First-principles data

Compound, Space group, Case, Theory, Effective mass of electrons [m_e]
MgMoN2, No. 194, -, r2SCAN, 0.64
La3NbO4Se2F2, No. 62, -, r2SCAN, 2.30
C4H4N2O3, No. 2, at 6 GPa, r2SCAN+D4, 1.59
InS3, No. 1, -, rVV10, 0.38
K2SeCl2Br4, No. 87, -, HSE06, 0.55
Y2HfO5, No. 62, -, r2SCAN, 0.57
MgCdZn3S5, No. 160, -, LDA, 0.16
LaSeF (lanthanum fluoride selenide), No. 187, -, r2SCAN, 0.42